First-principles data

ZrAl3-type MnPd<sub>3</sub> (1 1 4), outermost layer MnPd<sub>3</sub>, subsurface MnPd<sub>3</sub> / r2SCAN / vacuum work function: 4.8 eV
Cu<sub>2</sub>La<sub>2</sub>P<sub>3</sub> (0 1 0) in C2/m, monoclinic, outermost layer Cu2La2P3, subsurface Cu2La2P3 / r2SCAN / vacuum work function: 3.5 eV
Ca<sub>2</sub>MoN<sub>4</sub>V (10-12) in P6<sub>3</sub>/mmc, hexagonal / r2SCAN / vacuum work function: 3.1 eV
AlB2-type uranium diboride (10-10) / r2SCAN / vacuum work function: 2.6 eV; vs measured: UB2 (P6/mmm): work function 3.3 eV (thermionic emission)